Computed values

Gd6C3Cl5 (space group C2/m)
functional: r²SCAN
interband ε2 (0.5 eV): 4.7
interband ε2 (0.75 eV): 11
interband ε2 (1 eV): 3.6
interband ε2 (1.25 eV): 2.1
interband ε2 (1.5 eV): 3.2
interband ε2 (2 eV): 4.0

Sr2HgBiP (space group P2_1/m, No. 11)
functional: r²SCAN+rVV10
interband ε2 (3 eV): 9.8
interband ε2 (5 eV): 6.3

Cu6AuZn5 (space group Immm, No. 71)
functional: r²SCAN
interband ε2 (0.5 eV): 122
interband ε2 (0.75 eV): 37
interband ε2 (1 eV): 16
interband ε2 (1.25 eV): 7.6
interband ε2 (1.5 eV): 4.2
interband ε2 (2 eV): 1.9

ordered Ba0.5Sr0.5Si (space group Pmc2_1, No. 26)
functional: r²SCAN
interband ε2 (3 eV): 14
interband ε2 (5 eV): 6.4

Ta4MoIr5 (space group P4/mmm, No. 123)
functional: r²SCAN
interband ε2 (3 eV): 26
interband ε2 (5 eV): 13

Ca3Ni2Ge7 (space group Cmmm, No. 65)
functional: r²SCAN
interband ε2 (3 eV): 16
interband ε2 (5 eV): 7.1

SrAg2SnGe (space group I4mm, No. 107)
functional: r²SCAN
interband ε2 (3 eV): 12
interband ε2 (5 eV): 6.5

BaMg2ZnGe (space group I4mm, No. 107)
functional: r²SCAN
interband ε2 (0.5 eV): 18
interband ε2 (0.75 eV): 13
interband ε2 (1 eV): 8.9
interband ε2 (1.25 eV): 15
interband ε2 (1.5 eV): 26
interband ε2 (2 eV): 22

CaIrIn6 (space group P4/mmm)
functional: r²SCAN
interband ε2 (0.5 eV): 60
interband ε2 (0.75 eV): 35
interband ε2 (1 eV): 32
interband ε2 (1.25 eV): 24
interband ε2 (1.5 eV): 15
interband ε2 (2 eV): 25

ThIrIn5 (space group P4/mmm, No. 123)
functional: r²SCAN
interband ε2 (3 eV): 14
interband ε2 (5 eV): 8.9

HfTi2InC (space group P4/mmm, No. 123)
functional: r²SCAN
interband ε2 (3 eV): 19
interband ε2 (5 eV): 8.4

Pd3Ag4 (space group C2/m)
functional: r²SCAN
interband ε2 (3 eV): 8.8
interband ε2 (5 eV): 4.2

TaNb2Mo3 (space group P4/mmm, No. 123)
functional: r²SCAN
interband ε2 (3 eV): 21
interband ε2 (5 eV): 19

BaPd12B6 (space group R-3m, No. 166)
functional: r²SCAN
interband ε2 (0.5 eV): 63
interband ε2 (0.75 eV): 39
interband ε2 (1 eV): 35
interband ε2 (1.25 eV): 30
interband ε2 (1.5 eV): 26
interband ε2 (2 eV): 17

Cu5Au (space group Cm, No. 8)
functional: r²SCAN
interband ε2 (3 eV): 7.6
interband ε2 (5 eV): 5.5

CaMgIn (space group I4/mmm, No. 139)
functional: r²SCAN
interband ε2 (3 eV): 6.8
interband ε2 (5 eV): 3.8